ThSiTe in P4/nmm
functional: r²SCAN
energy of formation: -0.98 eV per atom

Ce$_2$Os$_3$Ir in P6$_3$/mmc
functional: PBE
density: 15.60 g/cm³
energy above competing phases: 22 meV/atom
cohesive energy: 7.24 eV/atom
states at Fermi level: 1.28 per eV per atom